DFT results

VCuGa in I4mm
functional: r2SCAN
states at the Fermi level per eV per atom of its element (V 3d): 0.79
states at the Fermi level per eV per atom of its element (Cu 3d): 0.085
states at the Fermi level per eV per atom of its element (Ga 4s): 0.040
states at the Fermi level per eV per atom of its element (Ga 4p): 0.20

CoNi2 in Cmcm
functional: r2SCAN
largest atomic moment: 2.03 μB
magnetisation: 1.23 T
size of the spin polarisation at Fermi level: 69 %
lead of parallel spins over the best other order: 70 meV per magnetic atom

NiSi(011) (Pnma) on ZnSb(001) (Pbca)
functional: r2SCAN+rVV10
remark: this method failed a lab check: work of separation
work of separation: 1.37 J/m²

TiBi2 in Fddd, (111) surface, ending in Bi over 2 Bi
functional: r2SCAN
tensile surface stress averaged over directions: 1.6 N/m

Mg4CdSe5 in I-4
functional: r2SCAN+rVV10
energy of formation: -1.30 eV per atom

La2ScNi2 in P4/mbm
functional: r2SCAN
states at the Fermi level per eV per atom of its element (La 5d): 1.16
states at the Fermi level per eV per atom of its element (La 4f): 0.13
states at the Fermi level per eV per atom of its element (Sc 3d): 1.25
states at the Fermi level per eV per atom of its element (Ni 3d): 0.33

Ca2MgZn4Si3 in P-4m2
functional: r2SCAN
nearest neighbours (Zn–Si): 2.39 Å
nearest neighbours (Mg–Zn): 2.60 Å
nearest neighbours (Ca–Si): 3.12 Å

Re2NS2Cl11 in C2/c
functional: r2SCAN+rVV10
energy above hull: 50 meV/atom
cohesive energy: 3.21 eV/atom
density: 3.45 g/cm³
formation energy with spin-orbit coupling: -0.621 eV/atom